Computed values

formula; space group; system; theory; cleavage energy [meV/Å²]; mean in-plane tensile surface stress [N/m]
ZrTe3; P21/m; (001) surface, ending in 2 Te over Zr; r²SCAN+rVV10; 24.4; -0.5